{"compound": "wurtzite gallium nitride", "system": "defect pair of Ga-site Mg and N-site F", "method": "r²SCAN", "metastable transition level above valence band (0/-1) [eV]": 2.26}
{"compound": "Pt(111) on Li2CO3(001) (zabuyelite structure)", "method": "r²SCAN+rVV10", "remark": "this method failed a lab check: a work of adhesion's change between two substrates", "work of separation [J/m²]": 0.500, "work of adhesion (at most twice the metal's surface energy) [J/m²]": 0.502, "contact angle [degrees]": 140}
{"compound": "Zn₃N₂ (zinc nitride)", "space_group": "Ia3̄, cubic", "method": "r²SCAN with spin–orbit coupling", "valence split off energy [eV]": 0.031, "valence spin splitting [meV]": 0.00, "valence spin splitting coefficient α [eV Å]": 0.00, "conduction spin splitting [meV]": 0.00, "conduction spin splitting coefficient α [eV Å]": 0.00}
{"compound": "Sm2O2(CN2)", "space_group": "P-3m1", "system": "N on O's site", "method": "r²SCAN with HSE06 band edges", "emission width at 300 K (electron capture at charge 0) [eV]": 0.56}
{"compound": "Ag₂Bi₂Al₂S₃Cl₈", "space_group": "P6̄2c, hexagonal", "method": "r²SCAN+rVV10", "bulk over shear modulus": 2.77, "longitudinal sound speed [km/s]": 3.05, "transverse sound speed [km/s]": 1.51, "mean sound speed [km/s]": 1.69, "Debye temperature [K]": 169, "minimum lattice thermal conductivity [W/(m K)]": 0.38}
{"compound": "Ge₃C", "space_group": "R3m, rhombohedral", "method": "rMS-RPBEl", "theoretical band gap [eV]": 0.00}
{"compound": "Nb2Ru3Ge2", "space_group": "R3m", "system": "at 600 K", "method": "r²SCAN", "lattice thermal conductivity [W/(m K)]": 6.6, "isotopically pure lattice thermal conductivity [W/(m K)]": 6.8, "lattice thermal conductivity in 100 nm grains [W/(m K)]": 5.2, "lattice thermal diffusivity [mm²/s]": 2.6, "isochoric heat capacity [MJ/(m³ K)]": 2.57, "heat capacity weighted anharmonic linewidth percent of frequency": 1.0}
{"compound": "YSc₂Ni₉", "space_group": "R3̄m, rhombohedral", "method": "r²SCAN with spin–orbit coupling", "orbital moments (spins along c, Sc) [μB]": -0.002, "orbital moments (spins along a, Y) [μB]": -0.002, "orbital moments (spins along a, Sc) [μB]": -0.003}